{"formula": "K2S3O6", "sg": "No. 62", "xc": "DFT (r2SCAN)", "electron effective mass along b [m_0]": 2.4, "a-axis electron effective mass [m_0]": 14, "electron effective mass me* along the c direction [m_0]": 14}
{"formula": "Ca3Ce2ZrP6", "sg": "No. 12", "xc": "DFT (r2SCAN)", "effective electron mass at 19° to the ab-plane normal [m_0]": 1.1, "electron effective mass along b [m_0]": 1.5, "me* (19° from [100]) [m_0]": 1.9}